DFT results

hybrid DFT (HSE06) gives O 1s core electrons in NASICON-type SrZr4(PO4)6 an electron binding energy with the valence band edge E_v taken as zero of 527.49 eV.

DFT (r2SCAN) gives Zn 2p core electrons in hexagonal zinc metatitanate (reference: zinc, in space group 194) an electron binding energy with the valence band edge E_v taken as zero of 1019.27 eV, a core-level shift (CLS) of -2.53 eV, a ΔBE (initial-state contribution) of -4.44 eV and a BE shift due to core-hole screening of 1.91 eV.

DFT (r2SCAN) predicts that As 3d core electrons in Sb2AsS2 (C2/m) (reference: arsenic, in space group 166) has an electron binding energy with the valence band edge E_v taken as zero of 40.89 eV, a core-level shift (CLS) of -0.81 eV, a ΔBE (initial-state contribution) of -0.90 eV and a BE shift due to core-hole screening of 0.09 eV.

DFT (r2SCAN) predicts that O 1s core electrons in pseudobrookite magnesium dititanate (reference: IrO2, in space group 136) has an electron binding energy with the valence band edge E_v taken as zero of 527.63 eV, a core-level shift (CLS) of -2.37 eV, a ΔBE (initial-state contribution) of -3.76 eV and a BE shift due to core-hole screening of 1.39 eV.

hybrid DFT (HSE06) gives Ba 3d5/2 core electrons in rhombohedral barium bismuthate an electron binding energy with the valence band edge E_v taken as zero of 775.02 eV.

DFT (r2SCAN) gives O 1s core electrons in Nb4O5 (P42/nmc) (reference: IrO2, in space group 136) an electron binding energy with the valence band edge E_v taken as zero of 530.49 eV, a core-level shift (CLS) of 0.49 eV, a ΔBE (initial-state contribution) of -0.18 eV and a BE shift due to core-hole screening of 0.67 eV.

hybrid DFT (HSE06) predicts that O 1s core electrons in Sr3W2O9 (C2/c) has an electron binding energy with the valence band edge E_v taken as zero of 526.57 eV.

DFT (r2SCAN) predicts that Ta 4f core electrons in LaTa7O19 (lanthanum heptatantalate) (P-6c2) (reference: tantalum, in space group 229) has an electron binding energy with the valence band edge E_v taken as zero of 23.61 eV, a core-level shift (CLS) of 2.01 eV, a ΔBE (initial-state contribution) of 0.31 eV and a BE shift due to core-hole screening of 1.70 eV.

hybrid DFT (HSE06) gives P 2p3/2 core electrons in Ga3AlP4 (P-43m) an electron binding energy with the valence band edge E_v taken as zero of 127.79 eV.

DFT (r2SCAN) gives Al 2p core electrons in Ga7AlSb8 (F-43m) (reference: aluminium, in space group 225) an electron binding energy with the valence band edge E_v taken as zero of 72.98 eV, a core-level shift (CLS) of 0.28 eV, a ΔBE (initial-state contribution) of -0.04 eV and a BE shift due to core-hole screening of 0.32 eV.

r²SCAN+U predicts that Ba 3d5/2 core electrons in BaV6O11 (Cmcm) has an electron binding energy with the valence band edge E_v taken as zero of 778.03 eV.

hybrid DFT (HSE06) predicts that Al 2p3/2 core electrons in SrAl2Si2O8 (strontium aluminosilicate) (C2/c) has an electron binding energy with the valence band edge E_v taken as zero of 70.72 eV.

DFT (r2SCAN) predicts that Al 2p core electrons in chalcopyrite InAlAs2 (reference: aluminium, in space group 225) has an electron binding energy with the valence band edge E_v taken as zero of 72.75 eV, a core-level shift (CLS) of 0.05 eV, a ΔBE (initial-state contribution) of -0.55 eV and a BE shift due to core-hole screening of 0.60 eV.

DFT (r2SCAN) predicts that O 1s core electrons in VMoO5 (vanadyl molybdate) (P4/n) (reference: IrO2, in space group 136) has an electron binding energy with the valence band edge E_v taken as zero of 529.93 eV, a core-level shift (CLS) of -0.07 eV, a ΔBE (initial-state contribution) of -1.14 eV and a BE shift due to core-hole screening of 1.07 eV.

DFT (r2SCAN) predicts that O 1s core electrons in high-temperature barium metasilicate (reference: IrO2, in space group 136) has an electron binding energy with the valence band edge E_v taken as zero of 528.66 eV, a core-level shift (CLS) of -1.34 eV, a ΔBE (initial-state contribution) of -3.94 eV and a BE shift due to core-hole screening of 2.60 eV.

hybrid DFT (HSE06) gives Ge 3d5/2 core electrons in orthorhombic zinc germanium nitride an electron binding energy with the valence band edge E_v taken as zero of 28.65 eV.

DFT (r2SCAN) gives Be 1s core electrons in Zn3BeTe4 (P-43m) (reference: beryllium, in space group 194) an electron binding energy with the valence band edge E_v taken as zero of 112.57 eV, a core-level shift (CLS) of 0.77 eV, a ΔBE (initial-state contribution) of 0.67 eV and a BE shift due to core-hole screening of 0.10 eV.

hybrid DFT (HSE06) gives the Sr 3d5/2 core level of hexagonal SrNiO3 (P63/mmc) an electron binding energy with the valence band edge E_v taken as zero of 129.74 eV.

DFT (r2SCAN) predicts that O 1s core electrons in columbite calcium metaniobate (reference: IrO2, in space group 136) has an electron binding energy with the valence band edge E_v taken as zero of 527.59 eV, a core-level shift (CLS) of -2.41 eV, a ΔBE (initial-state contribution) of -3.78 eV and a BE shift due to core-hole screening of 1.37 eV.

DFT (r2SCAN) predicts that Se 3d core electrons in Zn4TeSe3 (P-43m) (reference: 2H-NbSe2, in space group 194) has an electron binding energy with the valence band edge E_v taken as zero of 53.63 eV, a core-level shift (CLS) of 0.53 eV, a ΔBE (initial-state contribution) of -0.20 eV and a BE shift due to core-hole screening of 0.73 eV.